{"formula": "K2ZnI4", "sg": "P21", "xc": "DFT-r2SCAN", "cell volume V [Å³]": 608.6, "number of atoms in the cell": 14}